formula  space group  theory  result
CdHgSTe  R3m  PET-OMat-S+D3(BJ) (machine-learned potential)  volume of the unit cell (hexagonal axes) 362.4 Å³; number of formula units Z 3
Ni3Fe2(SeO3)6·2H2O  #2  r²SCAN+U  volume of the unit cell (Z = 1) 426.6 Å³
vanadium tetraphosphide  #15  DFT (LDA)  volume of the unit cell (20 atoms) 302.4 Å³; volume per atom 15.12 Å³
Fe3LiRh4  #229  DFT-r2SCAN  volume of the unit cell 209.6 Å³; number of atoms in the cell 16
C8H10Br2CdN6O2  #2  r²SCAN+rVV10  volume of the unit cell (58 atoms) 651.9 Å³
AgTe5  #8  r²SCAN+rVV10  volume of the unit cell (12 atoms) 410.4 Å³
Ag6O7V2  #148  r²SCAN+rVV10  volume of the unit cell (hexagonal axes) 670.5 Å³; number of formula units Z 3
CdCu2Se2SiTe2  #42  r²SCAN+rVV10  volume of the unit cell 792.6 Å³; number of formula units Z 4
Bi2Ge3Se3Te3  #160  r²SCAN+rVV10  volume of the unit cell (hexagonal axes, Z = 3) 921.1 Å³; volume per atom 27.91 Å³
quaternary Heusler CoFeMnSi  -  DFT-r2SCAN  volume of the unit cell (16 atoms) 172.1 Å³
η-NTi4Zn2  -  r²SCAN+rVV10  volume of the unit cell (Z = 16) 1529 Å³
AlRu  #166  MACE-MPA-0 (machine-learned potential)  volume of the unit cell (hexagonal axes) 81.76 Å³; number of formula units Z 3; volume per atom 13.63 Å³
Co7CuNb4  #10  DFT-PBE  volume of the unit cell 153.6 Å³; number of formula units Z 1
As3C3Hf2Nb4  #15  DFT-r2SCAN  volume of the unit cell (48 atoms) 709.4 Å³
Co3Mg3RhTi  #24  DFT-r2SCAN  volume of the unit cell (32 atoms) 430.4 Å³
Cu4Ti3  #139  DFT-r2SCAN  volume of the unit cell (14 atoms) 191.8 Å³
KSe2Ti  #15  DFT-PBEsol  volume of the unit cell 471.6 Å³; number of atoms in the cell 16
PbPd5Re  #123  PET-OMat-S (machine-learned potential)  volume of the unit cell (Z = 1) 123.7 Å³
EuGa  #12  PET-OMat-S (machine-learned potential)  volume of the unit cell (Z = 8) 416.5 Å³
C17H13NO  #2  r²SCAN+rVV10  volume of the unit cell 586.9 Å³; number of formula units Z 2
CrV4W  #123  SevenNet-l3i5 (machine-learned potential)  volume of the unit cell 80.49 Å³; number of atoms in the cell 6
Z-phase TaCrN  P4/nmm  DFT-PBEsol  volume of the unit cell (Z = 2) 65.18 Å³; volume per atom 10.86 Å³
A15 GaMo3  -  rev-vdW-DF2  volume of the unit cell 120.8 Å³; number of formula units Z 2
CuAl2-type CuIn2  -  PET-MAD-S 1.6 (machine-learned potential)  volume of the unit cell 232.6 Å³; number of formula units Z 4
TiS3  P21/m  r²SCAN+rVV10  volume of the unit cell (Z = 2) 148.5 Å³
Mo2SSe2Te  #8  PBE+D3(BJ)  volume of the unit cell 483.1 Å³; number of atoms in the cell 24
Br4GeMg4  #215  DFT (LDA)  volume of the unit cell 253.1 Å³; number of formula units Z 1; volume per atom 28.13 Å³
Nb2NiAl3  R-3m  DFT-HSE06  volume of the unit cell (hexagonal axes, 18 atoms) 265.2 Å³; volume per atom 14.74 Å³
Ba4Co2O7  #64  PBE+U  volume of the unit cell (Z = 4) 870.0 Å³
Al2RhRu2Ti  #65  r²SCAN+SOC  volume of the unit cell 163.7 Å³; number of formula units Z 2; volume per atom 13.64 Å³
La2O6ScY  #1  vdW-DF3-opt1  volume of the unit cell (Z = 2) 308.9 Å³
As4Li7Nb  #15  DFT-PBEsol  volume of the unit cell (48 atoms) 884.9 Å³; volume per atom 18.44 Å³